Crystal; Space group; System; Functional; Isochoric heat capacity at T = 298 K from harmonic lattice dynamics (DFT-PBEsol) [J/(mol K)]
CsYZnSe3; Cmcm; element: Cs; PBEsol, harmonic, at constant volume; 144.6
RbAc2CuTeSe3; Cmcm; element: Rb; PBEsol, harmonic, at constant volume; 195.2